| crystal | theory | volume of the unit cell (Z = 1) [Å³] |
|---|---|---|
| L12 Au3Cu | DFT-r2SCAN | 65.52 |